Crystal	Space group	Method	Result
Tl₃ScSb₂S₆	C2/m	r2SCAN + SOC	spin splitting of the valence band 0.00 meV; valence-band spin-splitting strength αv 0.00 eV Å; conduction-band spin splitting Δc 0.00 meV; k-linear conduction-band spin-splitting coefficient 0.00 eV Å
Na₂PdO₂	Cmc2₁	r2SCAN + SOC	spin splitting of the valence band 0.00 meV; conduction-band spin splitting Δc 11 meV